Computed values

Formula	Space group	Theory	Remark	Formation energy [eV/atom]
Ag1 Hg2 S4 Tl1	I4̄2m	r2SCAN+rVV10	-	-0.20
ordered HgSe₀.₈Te₀.₂	R3m	TM	doubtful: it includes the strain energy of another functional's geometry	-0.10